{"formula": "Bi4Te3Se3", "sg": "Cm", "xc": "r2SCAN and r2SCAN+rVV10", "electronic dielectric constant": 19.0, "phonon contribution to the static permittivity": 41.9, "refraction index": 4.36, "birefringence magnitude": 0.928, "electronic zero-frequency reflectivity R(0)": 0.393, "electronic polarizability αe [Å³ per formula unit]": 65.7}
{"formula": "intermetallic MnIr3", "sg": "Pmmn", "xc": "r2SCAN", "G-modulus [GPa]": 131, "elastic modulus (E) [GPa]": 340, "Poisson ratio": 0.30, "density [g/cm³]": 18.8, "K [GPa]": 279, "universal anisotropy": 0.22}
{"formula": "LiMnBiO (lithium manganese bismuth oxide)", "sg": "Pmma", "xc": "WC", "mean atomic volume [Å³ per atom]": 17}
{"formula": "Mg3VBr8 (magnesium vanadium bromide)", "sg": "R-3m", "xc": "r2SCAN + SOC", "μ_orb of V (spins ∥ a) [Bohr magnetons]": -0.007}
{"formula": "Y2Sc4Se9 (yttrium scandium selenide)", "sg": "P-3c1", "xc": "r2SCAN+rVV10 shifted to the HSE06 gap", "calculated absorption edge offset above Eg [eV]": 0.18, "optical absorption edge at 10 μm⁻¹ (direct transitions only) [eV]": 2.78, "direct absorption coefficient at 589 nm [per μm]": 0.00, "theoretical maximum power conversion efficiency of a 0.5 μm thick solar cell from direct absorption [%]": 12.4}
{"formula": "Bi3SeBr7", "sg": "P3m1", "xc": "r2SCAN+rVV10", "energy above the convex hull [meV atom⁻¹]": 6, "cohesive energy per atom [eV/atom]": 2.64, "density [g/cm³]": 5.64, "spin-orbit-corrected formation energy per atom [eV/atom]": -0.665}
{"formula": "intermetallic La2Mg4PdAg", "sg": "Amm2", "xc": "r2SCAN", "imaginary part of the interband dielectric function at 0.5 eV": 61, "imaginary part of the interband dielectric function at 0.75 eV": 47, "imaginary part of the interband dielectric function at 1 eV": 32, "imaginary part of the interband dielectric function at 1.25 eV": 27, "imaginary part of the interband dielectric function at 1.5 eV": 32, "imaginary part of the interband dielectric function at 2 eV": 20}
{"formula": "Ni2Fe3SbP6O24", "sg": "R3", "xc": "r2SCAN+U", "G-modulus [GPa]": 60.8, "elastic modulus (E) [GPa]": 160, "Poisson ratio": 0.32, "density [g/cm³]": 3.73, "K [GPa]": 143, "universal anisotropy": 0.10}